monoclinic SnRbGeSiP3 in C2/m, no. 12 | r²SCAN+rVV10, for its lowest face | surface energy: 0.24 J/m² | surface ionisation energy of the face: 4.08 eV